DFT (r2SCAN) run on BaB4C2N2 (Cmce) finished: conventional cell volume (36 atoms) = 493.2 Å³
LDA+U run on LiBiV4O12 (P-1) finished: unit-cell volume (18 atoms) = 204.8 Å³
PET-OMat-S+D3(BJ) (machine-learned potential) run on W2MoS3Se3 (Cm) finished: unit-cell volume (18 atoms) = 337.9 Å³, volume per atom = 18.77 Å³
DFT (r2SCAN) run on GeSc2S2Te2 (Imm2) (remark: doubtful: it relaxed to a cell whose proportions differ from the given one's by over 8%) finished: cell volume V (Z = 2) = 352.7 Å³
DFT (PBEsol) run on CaNi2As2 (P-3m1) finished: volume of the unit cell = 87.27 Å³, number of formula units Z = 1, volume per atom = 17.45 Å³
DFT (PBEsol) run on VMoN2 (P-6m2) finished: cell volume (Z = 2) = 72.89 Å³
PET-OMat-S (machine-learned potential) run on TaRu2RhAl2 (P4mm) finished: unit cell volume (6 atoms) = 87.18 Å³, volume per atom = 14.53 Å³
optB88-vdW run on SnZr2MoS8 (P3m1) finished: unit cell volume = 261.8 Å³, number of atoms in the cell = 12
r2SCAN+rVV10 run on LaDyO2Cl2 (P2_1/m) finished: unit cell volume = 215.5 Å³, number of formula units Z = 2
r2SCAN+rVV10 run on Rb2BaCdP2 (Pmc2_1) finished: unit cell volume (Z = 2) = 372.5 Å³
r2SCAN+rVV10 run on ThTeS (Pnma) finished: unit cell volume (12 atoms) = 315.5 Å³
DFT (r2SCAN) run on Ta2PdNiSi4 (Pm) finished: cell volume V = 116.8 Å³, number of formula units Z = 1
DFT (PBE) run on LiSbTe2 (R3m) finished: unit cell volume (hexagonal axes) = 443.2 Å³, number of formula units Z = 3
DFT (r2SCAN) run on YRhZn (Pnma) finished: unit cell volume = 224.2 Å³, number of formula units Z = 4, volume per atom = 18.68 Å³
PET-MAD-S 1.6 (machine-learned potential) run on CuCd2GaSe4 (I-4) finished: cell volume V (Z = 2) = 401.5 Å³
PBE+D4 run on diamond (C) finished: unit cell volume = 45.01 Å³, number of atoms in the cell = 8